crystal  symmetry  system  theory  remark  result
tantalum carbosulfide  P-3m1, trigonal  -  r2SCAN, from the optical spectrum  -  plasma energy of the free electrons 4.17 eV
Ac2ZnFeO6 (actinium zinc iron oxide)  C2/m, monoclinic  -  r2SCAN+U  -  calculated band gap with spin-orbit coupling 0.00 eV
B2 ruthenium aluminide  Pm-3m, cubic  Co_Ru, 1 of 16 replaced  HSEsol  -  density of states within about 0.4 eV of the Fermi level 0.530 states/eV per atom
Li4TaNb3O12  R3  Ti on Nb's site, site 3a at 0 0 0.86  r2SCAN with HSE06 band edges  -  zero phonon line (electron capture at charge 0) 3.99 eV; relaxation energy (electron capture at charge 0) 1.32 eV; mean phonon energy (electron capture at charge 0) 57 meV; lower bound on the Huang Rhys factor (electron capture at charge 0) 23.3; emission peak if radiative (electron capture at charge 0) 2.67 eV
BrIO2U2  P4mm, tetragonal  -  r2SCAN+rVV10  -  energy above hull 6 meV/atom; cohesive energy 6.04 eV/atom; density 8.72 g/cm³; formation energy with spin-orbit coupling -2.555 eV/atom
Sc4Ru7Ge6  Im-3m  Si substituting for Ge, 1 in 12  DFT-LDA  -  density of states within about 0.4 eV of the Fermi level 0.765 states/eV per atom
CoLa3O6S3W  P63/m, hexagonal  V_S  r2SCAN with HSE06 band edges  further charges may be stable  unpaired electrons (charge +2) 0.00; unpaired electrons (charge 0) 2
CaAg2Ga intermetallic  Pnma, orthorhombic  -  r²SCAN  -  mean Bader charge (Ca) 1.40 e; mean Bader charge (Ag) -0.61 e; mean Bader charge (Ga) -0.19 e
Ni0.033Y0.967N  Fm-3m, cubic  randomly substituted solid solution  r²SCAN  -  energy of formation -1.85 eV per atom
CdNiSnO4 (cadmium nickel tin oxide)  Imma, orthorhombic  -  r2SCAN+U  -  energy above hull 0.0 meV/atom; density 6.67 g/cm³; formation energy with spin-orbit coupling -1.589 eV/atom
K3CuGe4 (potassium copper germanide)  Pmmn, orthorhombic  -  r²SCAN  -  electron density of states mass 0.84 m_e; effective density of conduction states at 300 K 1.9e+19 per cm³; distance to the next conduction band 0.00 eV; hole mass 0.52 m_e; hole density of states mass 2.5 m_e; effective density of valence states at 300 K 1e+20 per cm³
dinickel germanide  Pnma, orthorhombic  -  r²SCAN  -  highest phonon energy 37 meV
Cu2Au13 intermetallic  P-1, triclinic  -  r²SCAN  -  net moment 0.00 μB per atom
PRb7Se10Th2  Cm, monoclinic  -  r2SCAN+rVV10  -  volume 34.5 Å³ per atom
LaY15O24  C2  -  r²SCAN  -  shear modulus 63.6 GPa; Young's modulus 167 GPa; Poisson ratio 0.31; density 5.09 g/cm³; hydrostatic bulk modulus 146 GPa; universal anisotropy index 0.11
AgSScSe  R3m, rhombohedral  -  r²SCAN  -  electrons per atom (filled shells, Ag 4d) 9.8; band centre from the valence band top (filled shells, Ag 4d) -3.47 eV; electrons per atom (filled shells, Sc 3d) 1.6; electrons per atom (filled shells, Se 4p) 4.9; band centre from the valence band top (filled shells, Se 4p) -2.76 eV; electrons per atom (filled shells, S 3p) 4.9